* tetragonal TiMnO4 [I-4m2]: GGA-PBEsol net moment 3.0 μB/formula unit
* GdPd2P2 [I4/mmm]: r²SCAN (remark: other calculations of this phase find no net moment) net moment 7.01 μB/formula unit
* In5Os(BO3)6 [P-3]: r²SCAN (remark: the magnetic order is undecided) net moment 1.00 μB/formula unit
* rhombohedral CuMnS2 [R-3m]: GGA-PBE (remark: not the ground state) net moment 4.0 μB/formula unit
* rhombohedral Rb2Sn2O3 [R-3m]: r²SCAN net moment 0.00 μB/formula unit
* Cs16Ag8Sc7AlBr48 [Fm-3m]: HSEsol net moment 0.00 μB/formula unit
* rhombohedral TlBiO3 [R3c]: r²SCANh net moment 0.00 μB/formula unit
* rhombohedral LuSc3FeCo3 [R-3m]: r²SCAN net moment 2.50 μB/formula unit